r2SCAN gives Sr2Rh2Sn (C2/c, monoclinic) a nearest neighbours (Rh–Rh) of 2.62 Å, a nearest neighbours (Rh–Sn) of 2.70 Å and a nearest neighbours (Sr–Rh) of 3.16 Å. r2SCAN gives Cs2TlPaF8 (I-4m2, tetragonal) a nearest neighbours (Pa–F) of 2.22 Å, a nearest neighbours (Tl–F) of 2.91 Å and a nearest neighbours (Cs–F) of 2.95 Å. r2SCAN+rVV10 gives Tl2TeOF4 (Cmcm, orthorhombic) a nearest neighbours (Te–O) of 1.81 Å, a nearest neighbours (Te–F) of 2.07 Å, a nearest neighbours (Tl–O) of 2.49 Å and a nearest neighbours (Tl–F) of 2.69 Å. r2SCAN predicts that Ca5PtGe2 (I4/mcm, tetragonal) has a nearest neighbours (Ge–Ge) of 2.54 Å, a nearest neighbours (Ca–Ge) of 3.04 Å and a nearest neighbours (Ca–Pt) of 3.20 Å. r2SCAN predicts that Ra2PbHfO6 (Fm-3m, cubic) has a nearest neighbours (Hf–O) of 2.09 Å, a nearest neighbours (Pb–O) of 2.18 Å and a nearest neighbours (Ra–O) of 3.02 Å. r2SCAN gives MgRh2In (Fm-3m) a nearest neighbours (Mg–Rh) of 2.72 Å and a nearest neighbours (Rh–In) of 2.72 Å. r2SCAN predicts that DyCuSn (P63/mmc) has a nearest neighbours (Cu–Sn) of 2.58 Å and a nearest neighbours (Dy–Cu) of 3.19 Å. r2SCAN predicts that Sc2SbSe (P4/mmm, tetragonal) has a nearest neighbours (Sc–Sb) of 2.85 Å and a nearest neighbours (Sc–Se) of 2.85 Å. r2SCAN gives Sc4IrZnGa2 (R-3m, rhombohedral) a nearest neighbours (Sc–Ir) of 2.77 Å, a nearest neighbours (Sc–Ga) of 2.81 Å and a nearest neighbours (Sc–Zn) of 2.89 Å. r2SCAN+rVV10 gives Zr3TeBr7 (P3m1, trigonal) a nearest neighbours (Zr–Br) of 2.68 Å and a nearest neighbours (Zr–Te) of 2.82 Å. r2SCAN gives La6Ag2Au (P-3m1) a nearest neighbours (La–Ag) of 3.09 Å and a nearest neighbours (La–Au) of 3.21 Å. r2SCAN gives Sc11Mg9Ni4 (Cmmm, orthorhombic) a nearest neighbours (Sc–Ni) of 2.57 Å, a nearest neighbours (Mg–Ni) of 2.93 Å and a nearest neighbours (Sc–Mg) of 2.99 Å. r2SCAN predicts that Mg5Tl2 (Ibam, orthorhombic) has a nearest neighbours (Mg–Tl) of 2.92 Å. r2SCAN predicts that Sc6Mg5Ge (Cmmm) has a nearest neighbours (Sc–Ge) of 2.92 Å and a nearest neighbours (Sc–Mg) of 2.99 Å. r2SCAN+rVV10 predicts that KHIF (Cm, monoclinic) has a nearest neighbours (H–F) of 0.97 Å, a nearest neighbours (H–I) of 2.28 Å and a nearest neighbours (K–F) of 2.68 Å. r2SCAN predicts that Fr2SiF6 (Fm-3m, cubic) has a nearest neighbours (Si–F) of 1.70 Å and a nearest neighbours (Fr–F) of 3.26 Å.